First-principles data

[PBEsol+DMFT] Ti3Ru (Cmcm), (010) surface, 4.4 Å film: electronic specific-heat coefficient γ = 16.752 mJ/(mol K²)
[PBEsol+DMFT] TaFeCoSi (F-43m, cubic): electronic specific-heat coefficient γ = 27.960 mJ/(mol K²)
[PBEsol+DMFT] Co2PtSiGe (Amm2, orthorhombic): electronic specific-heat coefficient γ = 19.335 mJ/(mol K²)
[PBEsol+DMFT] MgNi2P2 (I4/mmm), (100) surface, 5.7 Å film: electronic specific-heat coefficient γ = 4.320 mJ/(mol K²)
[PBEsol+DMFT] LaNi4Si (Cmmm, orthorhombic): electronic specific-heat coefficient γ = 12.084 mJ/(mol K²)
[PBEsol+DMFT] ZrNb2C2 (Immm, orthorhombic): electronic specific-heat coefficient γ = 3.825 mJ/(mol K²)
[PBEsol+DMFT] Co3Pt6CuNi2 (C2/m): electronic specific-heat coefficient γ = 260.6 mJ/(mol K²)
[PBEsol+DMFT] HfTi2C2 (R-3m, rhombohedral): electronic specific-heat coefficient γ = 6.270 mJ/(mol K²)